DFT results

r²SCAN predicts that ScMg5Pd2 [Immm] has a NN Mg–Pd separation of 2.70 Å, a NN Mg–Mg separation of 2.88 Å and a NN Sc–Pd separation of 2.89 Å. r²SCAN predicts that U2Re3Si5 [P4/mnc] has a NN Re–Si separation of 2.47 Å and a NN U–Si separation of 2.91 Å. r²SCAN gives tau4-FeAl3Si2 [Pbcn] a NN Fe–Al separation of 2.35 Å and a NN Fe–Si separation of 2.42 Å. r²SCAN predicts that ordered Ge0.0625Si0.9375 [P1] has a NN Si–Si separation of 2.35 Å and a NN Ge–Si separation of 2.39 Å. r²SCAN predicts that NdZnAsO [P4/nmm] has a NN Nd–O separation of 2.34 Å and a NN Zn–As separation of 2.55 Å. r²SCAN+rVV10 predicts that C7H14ClN10NdO6 [P-1] has a NN H–Cl separation of 2.15 Å and a NN Nd–O separation of 2.35 Å. r²SCAN+rVV10 gives PdSeBr3 [C2/c] a NN Pd–Se separation of 2.33 Å, a NN Se–Br separation of 2.39 Å and a NN Pd–Br separation of 2.44 Å. r²SCAN+rVV10 predicts that Ba3PAt2 [C2/m] has a NN Ba–P separation of 3.18 Å and a NN Ba–At separation of 3.51 Å.